Ba3 S7 V2 (P63) / HSE06 / calculated Eg^dir: 1.73 eV
stannite CuZn2GaSe4 (I-42m) / HSE06 / calculated Eg^dir: 1.80 eV
Mo1 O6 Ta1 V2 (R3) / HSE06 / calculated Eg^dir: 2.22 eV
F11 Sc2 Zr1 (Ibam) / HSE06 / calculated Eg^dir: 2.78 eV
Al1 Mg1 O4 Sc1 (Imma) / r²SCAN / calculated Eg^dir: 4.33 eV
α-CsPbCl3 / vdW-DF3-opt2 / calculated Eg^dir: 1.98 eV
Pt1 S3 Sr1 (Pnma) / r²SCAN / calculated Eg^dir: 1.26 eV / calculated SOC-corrected band gap: 0.91 eV
Ag4 Cd1 P12 (Pbcn) / r²SCAN / calculated Eg^dir: 0.82 eV
C17H15ClO3S (P-1) / HSE06 / calculated Eg^dir: 4.25 eV / calculated SOC-corrected band gap: 4.22 eV
C6H16Cl2N4O10 (P21/c) / HSE06 / calculated Eg^dir: 5.34 eV / calculated SOC-corrected band gap: 5.34 eV
Al1 Cu1 Nd2 O6 (P21/c) / HSE06 (remark: 4f levels left out) / calculated Eg^dir: 2.52 eV
Al1 Li2 S4 Sc1 (Imma) / HSE06 / calculated Eg^dir: 2.75 eV / calculated SOC-corrected band gap: 2.74 eV
Br6 Cr1 K1 Sc1 (C2/c) / HSE06 / calculated Eg^dir: 2.96 eV
CsMg3ZnP3 (Pmm2) / HSE06 / calculated Eg^dir: 2.11 eV / calculated SOC-corrected band gap: 1.97 eV
Er3 Nd1 S6 (P21/m) / HSE06 (remark: 4f levels left out) / calculated Eg^dir: 1.80 eV
Au3 Hf4 K3 Na2 O12 (C2/m) / HSE06 / calculated Eg^dir: 3.42 eV / calculated SOC-corrected band gap: 3.21 eV